| Compound | Space group | Theory | Remark | Magnetic moment [μB/formula unit] |
|---|---|---|---|---|
| PtCoSn | C2/m | LDA | another spin order may be lower | 0.56 |
| Be6Nb2VN9 | Cm | r2SCAN | - | 0.00 |
| Ta3Cd2N | P4_132 | r2SCAN | - | 0.00 |
| Ti7Ge3O20 | Cmmm | r2SCAN | - | 0.00 |
| Th2Pt2Te | I4/mmm | PBE | - | 0.00 |
| NpNi2Si2 | I4/mmm | PBEsol+SOC | - | 0.00 |
| Cr23C6 | Fm-3m | r²SCAN0 | - | 4.00 |
| CaPrCdSbO6 | Pc | r2SCAN | 4f moments left out | 0.00 |